Calculated properties

[r2SCAN] orthorhombic Zr3GeN [Cmcm, No. 63]: cell volume = 337.8 Å³, number of atoms in the cell = 20